Computed values

Within DFT-HSE06, the Hᵢ defect in KC₃O₄N₃ (C2/m, No. 12) is found to have a trap level E_t − E_v (+1/0) of 0.68 eV and a trap depth E_c − E_t (+1/0) of 0.92 eV.

CaPd4ZnSb2 (R-3m) was studied in DFT-r2SCAN, where its ħω_p equals 4.49 eV, its root mean square (RMS) electron velocity on the Fermi surface equals 5.96 ×10⁵ m/s, its bulk resistivity × electron mean free path equals 15.8 ×10⁻¹⁶ Ω m², its lowest free-carrier plasma energy equals 1.99 eV, its largest principal plasma frequency equals 5.32 eV and its best-axis ρλ equals 11.9 ×10⁻¹⁶ Ω m².

Within DFT-r2SCAN, Pd₃Pt₅ (R-3m, No. 166) is found to have an elastic stiffness constant C11 of 342 GPa, an elastic stiffness constant C12 of 187 GPa, an elastic stiffness constant C13 of 178 GPa, an elastic stiffness constant C33 of 348 GPa, an elastic stiffness constant C44 of 53.5 GPa and an elastic stiffness constant C14 of 18.6 GPa.

EuY₂Se₄ (Pnma, No. 62) was studied in r2SCAN+rVV10 shifted to the HSE06 gap, where its computed excess of the optical onset over the energy gap equals 0.00 eV, its photon energy hν at the 10 per micron onset of direct absorption equals 2.63 eV, its α_direct at λ = 589 nm equals 6.2 per μm and its theoretical maximum power conversion efficiency of a 0.5 μm thick solar cell from direct absorption equals 28.0 %.

Nb₂MoCr (Imma, No. 74) was studied in DFT-r2SCAN, where its resistivity–mean free path product along the worst axis equals 13.7 ×10⁻¹⁶ Ω m² and its spin polarisation of the current equals -5 %.

Within r2SCAN with HSE06 band edges, the Tm(Mg) defect in MgBeS₂ (I-42d, No. 122) (growth conditions most conducive to defect formation) (remark: further charges may be stable) is found to have a formation energy (E_F = E_g/2) of 0.74 eV.

Within DFT-r2SCAN, Tb₂Al₃Ge₄ (Cmce, No. 64) (remark: 4f levels left out) is found to have a computed band gap of 0.0 eV.

Pd₄AuAl (C2/m, No. 12) was studied in DFT-r2SCAN, where its distance between the nearest palladium and aluminum atoms equals 2.64 Å and its distance between the nearest gold and aluminum atoms equals 2.72 Å.

Ca₄MgRu (F-43m, No. 216) was studied in DFT-r2SCAN, where its shear modulus G equals 17 GPa and its elastic modulus equals 43 GPa.

MgCuIn (I4mm) was studied in DFT-PBEsol, where its lowest zone-center optical phonon frequency (negative if imaginary) equals 107.3 1/cm.

Within r2SCAN with HSE06 band edges, the Se(P) defect in CdAsP (I2₁2₁2₁, No. 24) (growth conditions most conducive to defect formation) is found to have a formation energy at the VBM for charge state +1 of 0.25 eV and a formation energy at the VBM for charge state 0 of 1.39 eV.

Within r2SCAN+SOC, Cs₃RbCa₄As₂Sb₂ (I4mm, No. 107) is found to have an enthalpy of mixing ΔH_mix from the P4mm end members Cs₂Ca₂AsSb and Rb₂Ca₂AsSb of 2.105 meV/atom.

C₃₀H₃₄N₈O₈ (P-1, No. 2) was studied in r2SCAN+rVV10, where its distance between the nearest hydrogen and oxygen atoms equals 0.98 Å, its distance between the nearest hydrogen and nitrogen atoms equals 1.04 Å, its distance between the nearest carbon and hydrogen atoms equals 1.08 Å, its distance between the nearest carbon and oxygen atoms equals 1.23 Å, its distance between the nearest carbon and nitrogen atoms equals 1.29 Å and its C–C nearest-neighbor distance equals 1.38 Å.

CaPt₃Ga₄ (P4/mmm, No. 123) was studied in DFT-r2SCAN, where its imaginary part of the interband dielectric function at 3 eV equals 7.6 and its imaginary part of the interband dielectric function at 5 eV equals 5.7.

Within r2SCAN + SOC, holes in CaAgSb (Pnma) (remark: The undoped crystal's own electrons and holes change the coefficient by 10 μV/K or more up to 10¹⁸ per cm³ at 300 K, up to 10¹⁹ at 600 K and up to 10¹⁹ at 900 K, and the second set's often at heavier doping and lower temperature too. Those values hang on the gap, and on giving electrons and holes the same relaxation time. r2SCAN usually makes a gap too narrow. HSE06 gives these bands a gap of 0.33 eV) is found to have a 300 K Seebeck coefficient when doped to 1e+18 carriers per cubic centimeter of 164 μV K⁻¹, a 300 K Seebeck coefficient when doped to 1e+19 carriers per cubic centimeter of 114 μV K⁻¹ and a 300 K Seebeck coefficient when doped to 1e+20 carriers per cubic centimeter of 35 μV K⁻¹.

ZrCu2Al2 (P4/nmm) was studied in DFT-r2SCAN, where its ⟨V_Bader⟩(Zr) equals 15.8 Å3, its ⟨V_Bader⟩(Cu) equals 21.9 Å3 and its ⟨V_Bader⟩(Al) equals 9.0 Å3.

A Ga(Hf)-Y(Hf) pair in HfZrO₄ (Pc, No. 7) (ordered mixed crystal) was studied in PBE0, where its trap level E_t − E_v (−1/−2) equals 1.47 eV.

Within r2SCAN+rVV10, CrAsS₃ (Pnma, No. 62) (300 K) is found to have a median free path ℓ of the phonons that carry heat of 22 nm, a median velocity of the phonons responsible for heat conduction of 2.3 km/s and a κ-weighted median phonon relaxation time of 9.0 ps.

The (10-10) surface plane of alpha2-Ti₃Ga was studied in DFT-PBEsol, where its WF equals 4.1 eV.

Within DFT-r2SCAN, NaLi₆TaO₆ (R-3m, No. 166) is found to have an electric field gradient V_zz at O of 1.91 ×10²¹ V/m², an oxygen electric field gradient (EFG) asymmetry parameter of 0.51, a modulus of the oxygen nuclear quadrupole coupling e²Qq/h of 1.18 MHz and a highest-frequency O NQR line of 0.338 MHz.

Zr₃Ti₄As₄ (Immm, No. 71) was studied in DFT-r2SCAN, where its 4p orbital population per As atom (occupied states) equals 3.8 and its E_F-referenced center of mass of the occupied As 4p partial DOS equals -4.09 eV.

cubic ZnIn2S4 (Fd-3m) was studied in r2SCAN+rVV10, where its bulk elastic modulus equals 82 GPa.

Within HSE06 + SOC, negative charge carriers (e⁻) in BaH₂TeO₂F₄ (Pmn2₁, No. 31) is found to have a 300 K Seebeck coefficient when doped to 1e+18 carriers per cubic centimeter of -756 μV K⁻¹, a 300 K Seebeck coefficient when doped to 1e+19 carriers per cubic centimeter of -558 μV K⁻¹, a 300 K Seebeck coefficient when doped to 1e+20 carriers per cubic centimeter of -361 μV K⁻¹ and a 300 K Seebeck coefficient when doped to 1e+21 carriers per cubic centimeter of -164 μV K⁻¹.

NaLiLaYTe₄ (P2/m, No. 10) was studied in TASK, where its hole effective mass (harmonic mean over directions) equals 0.751 m_e.

C₃H₉IN₆O (P-1, No. 2) was studied in r2SCAN+rVV10, where its distance between the nearest hydrogen and oxygen atoms equals 0.97 Å, its distance between the nearest hydrogen and nitrogen atoms equals 1.01 Å, its distance between the nearest carbon and nitrogen atoms equals 1.32 Å and its distance between the nearest hydrogen and iodine atoms equals 2.65 Å.

VPt (Pmma, No. 51) was studied in DFT-r2SCAN, where its V-3d N(E_F) per eV per V atom equals 0.96 and its Pt-5d N(E_F) per eV per Pt atom equals 0.20.

Within r2SCAN with HSE06 band edges, Sm on Zr's site in c-Zr3N4 (I-43d) (remark: 4f levels left out) is found to have a trap level E_t − E_v (0/−1) of 0.01 eV and a trap depth E_c − E_t (0/−1) of 1.56 eV.

Within r2SCAN+rVV10, PdIrSe₄ (P2/m, No. 10) is found to have a shear modulus G of 32.8 GPa, an elastic modulus of 85.3 GPa, a Poisson ratio of 0.30, a density of 8.56 g cm⁻³, a bulk modulus of elasticity of 64.0 GPa and an A_U of 1.7.

Ti₃VSb₂(PO₄)₆ (R3, No. 146) was studied in r2SCAN+U, where its pressure derivative of the band gap equals 8.1 meV/GPa, its computed ∂E_g/∂(ln V) equals -0.56 eV, its computed V(∂E_g^dir/∂V) equals -0.58 eV, its fractional change in magnetic moment per fractional change in volume equals 0.06 and its bulk modulus of elasticity equals 69.7 GPa.

Sr₃As₂ (P-3m1, No. 164) was studied in r2SCAN+rVV10 (remark: without LO-TO splitting), where its highest optical phonon frequency at Γ equals 166 1/cm.

Within DFT-r2SCAN, HfAu5 (Cmmm) is found to have an Au–Au nearest-neighbor distance of 2.84 Å and a distance between the nearest hafnium and gold atoms of 2.85 Å.

LiNbO₃ (C2/c, No. 15) was studied in DFT-HSE06, where its computed smallest direct gap equals 5.23 eV and its computed E_g (with SOC) equals 5.17 eV. As measured, LiNbO3 (R3c) has a smallest direct gap of 3.9 eV (single crystal, 298 K, direct transition) and an optical gap of 3.85 eV (single crystal, congruent composition, absorption edge at 322 nm).